Calculated properties

## C15 ZrW2
r²SCAN results
highest mode slope: 2.6 cm-1/GPa
highest mode Gruneisen parameter: 2.27
least Gruneisen parameter of modes from 50 cm-1: 0.2
bulk modulus: 223 GPa

## Sc2InS4 (space group Fd-3m)
r²SCAN results
remark: In frozen waves, with the same functional and other k-points, the mode nearest to the one at 144 cm⁻¹ lies at 156, so that frequency is doubtful
highest mode slope: 11.2 cm-1/GPa
highest mode Gruneisen parameter: 1.97
least Gruneisen parameter of modes from 50 cm-1: 0.2
bulk modulus: 58 GPa

## Ti2CN (space group P4/mmm)
r²SCAN results
highest mode slope: 2.8 cm-1/GPa
highest mode Gruneisen parameter: 1.30
least Gruneisen parameter of modes from 50 cm-1: 1.3
bulk modulus: 281 GPa